Simulation summary

Formula, Space group, Case, Functional, Remark, Result, experiment
rhombohedral Ca4PoSe3, R-3m, -, r²SCAN, -, mean atomic volume 28.1 Å³ per atom, -
ilmenite-type MgGeO3, -, "+1% uniaxial strain along [0001], other dimensions held", PBEsol, -, strain energy Es 0.715 meV atom⁻¹; longitudinal stress in uniaxial tension (+) or compression (−) 2.861 GPa, -
tetragonal ruthenium tungsten oxide RuWO4, I41md, -, RPA@r2SCAN, doubtful: the cell and its end members may not have kept one structure, mixing enthalpy with respect to P42/mnm RuO2 and P42/mnm WO2 -185.1 meV atom⁻¹, -
trigonal chromium oxide Cr2O, P-3m1, on the lattice of V2O, r²SCAN, -, lowest q = 0 optical phonon frequency ν_opt (minus sign if imaginary) 149.3 cm^-1, -
tetragonal yttrium silicide YSi3, I4/mmm, -, r²SCAN, -, heat of formation -0.32 eV per atom, -
Ca2SF2, P-3m1, "(11-20) surface, 9.7 Å film", r²SCAN, -, surface formation energy 0.80 J m⁻², -
EuRu2Ge2, I4/mmm, "(001) surface, ending in half a plane of Eu over Ge", r²SCAN, -, isotropic part of the surface stress tensor (positive for tension) 0.2 N/m, -
wurtzite HgS, -, -, HSE06, -, calculated band gap Eg 0.52 eV, HgS (phase not stated): band gap = 2.0 eV (pigment vermilion)
orthorhombic intermetallic Mn2Rh3Sn, Cmmm, -, r²SCAN, -, "resistivity × MFP, worst axis 29.3 ×10⁻¹⁶ Ω m²; degree of transport spin polarisation 27 %", -
triclinic indium aluminum selenide InAlSe2, P-1, -, r2SCAN+rVV10 shifted to the HSE06 gap, -, calculated onset energy in excess of the band gap Eg 0.52 eV; energy at which direct absorption first reaches 10 per micrometre 2.22 eV; optical absorption coefficient for vertical transitions at a wavelength of 589 nm 9.5 per μm; theoretical maximum power conversion efficiency of a 0.5 μm thick solar cell from direct absorption 17.9 %, -
orthorhombic CeSI, Pbca, -, r2SCAN+rVV10, -, energy above hull (E_hull) 6 meV atom⁻¹; cohesive energy (E_coh) 5.04 eV per atom; crystal density 5.36 g/cm3; formation energy with SOC -2.075 eV per atom, "density = 5.36 g/cm³ (α, X-ray density)"
tetragonal intermetallic Ca5AuGa4, P4/mmm, -, r²SCAN, -, bulk modulus B0 45 GPa, -
tetragonal intermetallic NiPdCuGa, I-4m2, -, r²SCAN, -, magnitude of e²qQ/h at the Pd site 75.0 MHz; highest-frequency Pd NQR line 22.5 MHz; zz component of the Cu electric-field-gradient tensor in its principal axis system -2.02 ×10²¹ V/m²; EFG asymmetry parameter η at the Cu site 0.00; magnitude of e²qQ/h at the Cu site 10.7 MHz; highest-frequency Cu NQR line 5.37 MHz, -
cubic Al4Sb3As, P-43m, Fe_{Al} center, "r2SCAN+rVV10, against HSE06's band edges", -, energy of the defect's acceptor level (E_VBM = 0) 0.71 eV; energy separation between the deepest defect level and the nearest band edge 0.70 eV, -
tetragonal tantalum chromium ruthenium boride Ta2CrRu5B2, P4/mbm, -, r²SCAN, -, mean atomic volume 12.7 Å³ per atom, -
CoAu2(CN)8·8H2O, P-1, -, r2SCAN+rVV10, -, spin splitting between the valence band edges 0.63 eV; energy separation between the spin-up and spin-down conduction band minima 0.25 eV, -
orthorhombic intermetallic YZrRe2Os2, Cmc21, -, r²SCAN, -, net spin moment 0.00 μB/atom, -
triclinic C15H10N2S, P-1, -, r2SCAN+rVV10, -, energy above hull (E_hull) 227 meV atom⁻¹; cohesive energy (E_coh) 5.36 eV per atom; crystal density 1.44 g/cm3, -
hexagonal molybdenum oxide MoO3, P6/mmm, -, PBEsol, -, lowest q = 0 optical phonon frequency ν_opt (minus sign if imaginary) -360.1 cm^-1, -
monoclinic La4Sb2PN2, C2/m, -, r2SCAN+rVV10, -, σ_abs/V for a small spherical nanoparticle in water at λ = 400–700 nm 7.4 μm²/μm³; σ_abs/V for a small spherical nanoparticle in water at λ = 700–1350 nm 5.5 μm²/μm³, -
HfO2 (100) (Pca21) deposited on TaN (100) (Fm-3m), -, -, r2SCAN+rVV10, an idealized interface; this method failed its lab check, inverse interface capacitance (electronic and ionic response) 0.4 m²/F; extra SiO₂-equivalent thickness with electronic and lattice screening 0.1 Å, -
ZnSiAs2 (110) (I-42d)/ZnSe (110) (F-43m) heterostructure, -, -, r2SCAN+rVV10, not checked against measurements, band offset VBM(ZnSiAs2) − VBM(ZnSe) 0.77 eV; band offset CBM(ZnSiAs2) − CBM(ZnSe) 0.32 eV, -
Ti2Nb3Mo4, I4/mmm, -, r²SCAN, -, net spin moment 0.00 μB/atom, -
monoclinic intermetallic SrPt2In2, C2/m, -, r²SCAN, -, interband ε2 at 0.5 eV 69; interband ε2 at 0.75 eV 61; interband ε2 at 1 eV 37; interband ε2 at 1.25 eV 28; interband ε2 at 1.5 eV 20; interband ε2 at 2 eV 15, -